compound	symmetry	method	R at λ = 450 nm [%]	R at λ = 550 nm [%]	R at λ = 633 nm [%]	R at λ = 650 nm [%]
tetragonal Sr-Rh-Zn-Ga compound Sr2Rh3ZnGa4	P-4m2	r2SCAN	59	53	61	62
monoclinic radium nickel antimonide (Ra2NiSb2)	C2/m	r2SCAN+rVV10	31	34	39	40